Task: estimate the r2SCAN result for Sr6Zr2SnO10S2 (P-1).
Answer: unit cell volume (Z = 2) 701.4 Å³ and volume per atom 16.70 Å³

Task: estimate the r2SCAN result for CaTcRuP2 (I-4m2).
Answer: cell volume 164.4 Å³, number of atoms in the cell 10 and volume per atom 16.44 Å³